DFT results

formula & symmetry & system & observed & theory & remark & result \\
\hline
La4Pd10In21 & C2/m & - & - & r²SCAN & - & width of hyperbolic range 0.00 eV; mean interband ε2 from 800 to 2500 nm 44 \\
BaGa$_2$As$_2$ (121) surface & No. 14 & - & - & r²SCAN & - & adsorption energy of whole CH4 in r2SCAN -0.16 eV \\
La$_4$RhPtAu$_2$ & No. 10 & - & - & r²SCAN & - & elastic constant (C46) 10.8 GPa \\
Ta$_6$CN$_2$ & No. 149 & - & - & r2SCAN+rVV10 & - & formation energy -0.97 eV per atom \\
Sc$_2$ZnAl$_5$ & No. 55 & - & - & r²SCAN & - & shear modulus 78.9 GPa; Young's modulus 185 GPa; Poisson ratio 0.17; density 3.56 g/cm³; hydrostatic bulk modulus 92.9 GPa; universal anisotropy index 0.03 \\
double perovskite Ba$_2$ZnWO$_6$ & - & - & - & HLE16 & - & computed smallest direct gap 3.049 eV \\
Ta$_6$AlSi & No. 200 & - & - & r²SCAN & - & mean Bader basin volume (Ta) 17.4 Å³; mean Bader basin volume (Al) 12.9 Å³; mean Bader basin volume (Si) 18.4 Å³ \\
Cd$_4$ZnS$_4$Te (100) surface & No. 44 & slab thickness = 8.3 Å & - & r2SCAN+rVV10 & - & surface electron affinity 4.04 eV \\
NaTaSe$_2$ & No. 187 & - & - & SCAN & - & computed band gap 0.54 eV \\
GaSiO$_3$ & No. 162 & evaluated at temperature T = 300 K & - & r²SCAN & - & lattice thermal conductivity 43 W/(m K); isotopically pure lattice thermal conductivity 44 W/(m K); lattice thermal conductivity in 100 nm grains 14 W/(m K); lattice thermal diffusivity 19 mm²/s; isochoric heat capacity 2.32 MJ/(m³ K); heat capacity weighted anharmonic linewidth percent of frequency 0.72 \\
CrB-type ZrPt & - & - & - & HSEsol & - & lattice constant a 3.359 Å; lattice constant b 10.337 Å; lattice constant c 4.275 Å \\
C4H8K2N4NiO10 & P21/c & (11-1) surface, ending in O (out of CHON) over half a plane of C2O2, H2O2, KHO2N, C, CHN (out of CHON) and KHO & - & r2SCAN+U+rVV10 & - & outer atoms move out from slab middle (O) -0.33 Å \\
CoO2 & C2/m & - & - & r2SCAN+U+rVV10 shifted to the HSE06 gap & - & refractive index at 589 nm (nearly perpendicular to the ab plane) 2.57; refractive index at 589 nm (at 4° from a) 3.44; refractive index at 589 nm (along b) 3.45 \\
Rh$_3$P$_2$ (001) surface & No. 115 & terminated by Rh over P & - & r²SCAN & - & work function 4.91 eV \\
C$_6$H$_{12}$O$_{14}$P$_2$Zn & No. 2 & - & - & r2SCAN+rVV10 & - & electron mass (at 3° from a) 1.5 m_e; electron mass (at 5° from the normal to the ac plane) 14 m_e \\
Cs$_2$La$_2$HfS$_6$ & No. 12 & - & - & r2SCAN+rVV10 & - & electron effective mass 0.83 electron masses \\
La2HgO2S2 & P42/nmc & - & - & r²SCAN & - & electron effective mass 0.43 electron masses \\
α-MnTe & P63/mmc & - & band gap 1.3 eV (approximate) & HSE & - & computed band gap 1.35 eV \\
Zr$_2$ZnAl & No. 65 & - & - & r²SCAN & - & plasma frequency 4.01 eV; rms Fermi velocity 4.02 ×10⁵ m/s; resistivity times mean free path 13.4 ×10⁻¹⁶ Ω m²; lowest plasma frequency 2.92 eV; highest plasma frequency 4.68 eV; resistivity times mean free path along best axis 10.0 ×10⁻¹⁶ Ω m² \\
La2TiO5 & Pnma & Mg on La's site, site 4c at 0.1 0.25 0.22 & - & DD-RSH-CAM & - & transition level above valence band (+2/+1) 1.91 eV; transition level below conduction band (+2/+1) 4.87 eV; transition level above valence band (+1/0) 1.91 eV; transition level below conduction band (+1/0) 4.87 eV; transition level above valence band (0/-1) 2.09 eV; transition level below conduction band (0/-1) 4.68 eV \\
proustite Ag$_3$AsS$_3$ & - & - & refractive index 2.7, electronic permittivity 7.45 (proustite, in the basal plane, 295 K), size of the birefringence 0.3 (proustite, at 589 nm) & r2SCAN shifted to the HSE06 gap & - & refractive index at long wavelengths 2.69; electronic permittivity 7.25; refractive index at 589 nm 2.96; birefringence at long wavelengths 0.186; birefringence at 589 nm 0.255; onset of direct absorption at 1 per μm 2.57 eV \\
Y$_2$Fe$_3$Ru & No. 166 & double counting: fixed, bands: r2scan, kelvin: 600 & - & r2SCAN+DMFT at 600 K with a fixed double counting, paramagnetic & - & paramagnet's gap by DMFT 0.0 eV; paramagnet's largest lasting local moment along one axis by DMFT 1.13 μB; largest instantaneous local moment along one axis by DMFT 2.08 μB \\
Li$_4$SnVO$_6$ & No. 5 & - & - & r2SCAN+U & - & Curie Weiss temperature 11 K \\
cubic ZrP$_2$O$_7$ & No. 205 & p-type conduction & - & r2SCAN + spin-orbit coupling & The holes are so heavy that they may hop rather than move in bands, which the calculation assumes & Seebeck coefficient at 300 K (doping 1e+18 per cm³) 780 μV/K; Seebeck coefficient at 300 K (doping 1e+19 per cm³) 581 μV/K; Seebeck coefficient at 300 K (doping 1e+20 per cm³) 382 μV/K; Seebeck coefficient at 300 K (doping 1e+21 per cm³) 180 μV/K \\
BiIn deposited on amorphous SiO$_2$ & - & - & - & r2SCAN with HSE06 band edges & a learned potential made the glass; doubtful & hole barrier 5.16 eV \\
CdZnTe$_2$ & No. 160 & - & - & r2SCAN+rVV10 and r2SCAN & - & mean longitudinal polar phonon 22 meV \\
amorphous indium zirconium hafnium oxide (Zr/(In+Zr+Hf) = 0.12, Hf/(In+Zr+Hf) = 0.08) & - & - & - & r2SCAN+rVV10 & a learned potential made the glass & mean Born charge (Hf) 4.92 e; mean Born charge (In) 3.31 e; mean Born charge (O) -2.27 e; mean Born charge (Zr) 4.96 e \\
ScCo$_5$P$_3$ & No. 62 & - & - & r²SCAN & - & formation energy -0.79 eV per atom \\
Ag$_3$OsBr$_2$F$_6$ & No. 12 & - & - & r²SCAN & - & sizes of spin moments (with spin-orbit coupling, Os) 1.34 μB \\
HoIrSn & No. 189 & - & - & r²SCAN & - & superconducting temperature at other mu star without 4f moments (0.10) 4.0 K; superconducting temperature at other mu star without 4f moments (0.16) 2.1 K \\
DySb & No. 221 & - & - & r2SCAN+rVV10 & 4f levels left out & computed band gap 0.00 eV \\
NaAgPbF$_6$ & No. 102 & - & - & r²SCAN & - & hole mass (in the ab plane) 2.5 m_e \\